At the PBEsol on HSE06 bands+SOC level, tetragonal AlB3N4 in No. 115 (+2.4% biaxial strain in the (001) plane) shows a spherically averaged electron mobility μn (300 K) of 580.6 cm² V⁻¹ s⁻¹, a mean mobility of electrons parallel to the strained plane at room temperature of 671.9 cm² V⁻¹ s⁻¹ and a cross-plane electron mobility (normal to the strained plane, 300 K) of 397.8 cm² V⁻¹ s⁻¹.